First-principles data

formula; symmetry; case; method; phonon thermal conductivity (κph) [W/m-K]; phonon thermal conductivity of the isotopically pure crystal [W/m-K]; lattice thermal conductivity including grain-boundary scattering (100 nm grains) [W/m-K]; lattice heat diffusivity [mm²/s]; isochoric heat capacity per unit volume [MJ/(m³ K)]; Cv-weighted anharmonic phonon linewidth as % of frequency
CoB2O4; C2/c, monoclinic; T = 300 K; r2SCAN+U; 14; 15; 9.5; 5.0; 2.88; 1.0